## Ru(0001) coating on Al2O3(100) (β-gallia type)
r2SCAN+rVV10 results
spacing: 2.43 Å

## Ag(001) on GeO2(101) (rutile structure)
r2SCAN+rVV10 results
spacing: 1.53 Å